DFT results

Task: estimate the full matrix elements in PBEsol, on HSE06's bands result for β-gallium(III) oxide (carriers: electrons).
Answer: electron mobility calculated with full electron–phonon matrix elements 280 cm² V⁻¹ s⁻¹

Q: What does full matrix elements in PBEsol, on HSE06's bands give for In2ZnGeP4 (No. 121) (carriers: electrons)?
A: The electron mobility calculated with full electron–phonon matrix elements is 1600 cm² V⁻¹ s⁻¹.